First-principles data

According to HSE06+SOC, GaAs/ZnS0.125Se0.5Te0.375 on GaAs(110) (remark: this method failed a lab check: barrier for electrons) has a conduction-band offset (ZnS0.125Se0.5Te0.375 minus GaAs) of 0.331 eV. At the rVV10 level, SnSTe in P2_1/c shows an E_form of -0.22 eV per atom. According to DFT-r2SCAN, Ba2ZnGa3Ge4 in P-4m2 has an electron occupation of the 5p subshell per barium atom of 5.9, a barycentre of the filled part of the Ba 5p band referenced to the Fermi energy of -14.09 eV, an electron occupation of the 3d subshell per zinc atom of 10, a barycentre of the filled part of the Zn 3d band referenced to the Fermi energy of -7.68 eV, an electron occupation of the 4s subshell per gallium atom of 1.2 and a barycentre of the filled part of the Ga 4s band referenced to the Fermi energy of -6.82 eV. At the LDA+U level, MnTiF6 (manganese hexafluorotitanate) in R-3 shows a magnetic moment per atom of 0.62 μB per atom. At the DD-RSH-CAM level, a Li-on-Zn antisite in Li3Zn2SbO6 in C2/m (remark: further charges may be stable) shows a (+/-) thermodynamic transition level above the valence band edge of 1.54 eV and a (+/-) thermodynamic transition level below the conduction band edge of 4.82 eV. According to rev-vdW-DF2, SrAg2GaSn in Imm2 has a calculated energy gap of 0.00 eV. At the r²SCAN+SOC level, electrons in Cu2HgGeSe2S2 in C2 (remark: The undoped crystal's own electrons and holes change the coefficient by 10 μV/K or more up to 10¹⁸ per cm³ at 300 K, up to 10¹⁹ at 600 K and up to 10¹⁹ at 900 K, and the second set's often at heavier doping and lower temperature too. Those values hang on the gap, and on giving electrons and holes the same relaxation time. r2SCAN usually makes a gap too narrow. HSE06 gives these bands a gap of 0.74 eV) shows a S at carrier concentration 1e+18 cm⁻³ and T = 300 K of -110 uV/K, a S at carrier concentration 1e+19 cm⁻³ and T = 300 K of -55 uV/K and a S at carrier concentration 1e+20 cm⁻³ and T = 300 K of -48 uV/K. According to PET-OMat-S (machine-learned potential), NiReS4 in Cmmm has a modulus of rigidity (Hill average) of 22.83 GPa, a VRH-averaged elastic modulus E of 64.00 GPa, a Poisson's ratio (Voigt–Reuss–Hill average) of 0.402, an aggregate compressional wave velocity VP of 4.832 km s⁻¹, a transverse sound velocity vt of the polycrystalline aggregate of 1.958 km s⁻¹ and a Debye temperature from elastic constants of 255.0 K. At the DFT (LDA) level, the (100) surface of SrRh2As2 in I4/mmm (4.0 Å film) shows a workfunction of 4.69 eV. At the PBEsol+D3 level, Rb4PbP2 in R-3m shows a mean atomic volume of 40.5 Å^3/atom. According to r²SCAN+rVV10, germanium-antimony-tellurium glass (14 at.% Ge, 36 at.% Sb and 50 at.% Te) (remark: a learned potential made the glass; this method failed its lab check; its conductivities tend to be low) has an Allen–Feldman thermal conductivity κAF at T = 600 K of 0.155 W/m·K. At the r²SCAN+SOC level, electrons in the conduction band of Lu2O2S (lutetium oxysulfide) in P-3m1 shows a S at carrier concentration 1e+18 cm⁻³ and T = 900 K of -676 uV/K, a S at carrier concentration 1e+19 cm⁻³ and T = 900 K of -478 uV/K, a S at carrier concentration 1e+20 cm⁻³ and T = 900 K of -284 uV/K and a S at carrier concentration 1e+21 cm⁻³ and T = 900 K of -120 uV/K. At the DFT-r2SCAN level, LiZnBO3 in Cc shows a mean atomic volume of 9.8 Å^3/atom. According to r²SCAN+rVV10, Cs6InAs3 in P2_1/m has a magnetic moment per atom of 0.00 μB per atom. According to r²SCAN+DMFT at 600 K, CaAgO2 in C2/m (double counting: following, bands: r2scan, kelvin: 600) has a magnetic-ion contribution to the states at the poorer edge of that gap of 34 %. At the DFT-HSE06 level, C12H11BrN2O2S in P-1 shows a calculated minimum direct energy gap of 2.78 eV and a calculated E_gap with SO coupling of 2.77 eV. At the revPBE+D3 level, Cs2W3O9(TeO3) in P6_3 shows a calculated minimum direct energy gap of 2.90 eV. At the DFT-HSE06 level, the (011) K2CdSb(SH)S3 surface in P-1 (terminated by SH over K, from the bulk band edges) shows an E_vac − E_CBM of 1.84 eV. At the r²SCAN+rVV10 level, C15H16BrNO4 in P21 shows an energy offset between the first and second valence bands of 0.00 eV. At the r²SCAN+rVV10 level, C8H8AgF3N4O3S in P-1 shows an average QTAIM atomic volume of F of 14.5 Å3. At the DFT-r2SCAN level, Sr3Ir2O9 in R-3c shows a mean combined spin moment of each Ir atom and the polarization it induces of 2.65 μB. According to DFT-r2SCAN, YTi6Sn4 in R-3m has a mean atomic volume of 20.2 Å^3/atom. At the r²SCAN+rVV10 level, C2/m AlNbO4(20-1) on P42/mnm SnO2(101) shows a work of separation (WoS) of 1.18 J/m2, a minimum atom–atom distance between film and substrate of 2.06 angstrom and a dipole-induced potential shift at the interface of -0.839 eV. At the r²SCAN+SOC level, free holes in ordered Hf0.25Ti0.75O2 in P-1 shows a S at carrier concentration 1e+18 cm⁻³ and T = 600 K of 761 uV/K, a S at carrier concentration 1e+19 cm⁻³ and T = 600 K of 563 uV/K, a S at carrier concentration 1e+20 cm⁻³ and T = 600 K of 366 uV/K and a S at carrier concentration 1e+21 cm⁻³ and T = 600 K of 178 uV/K.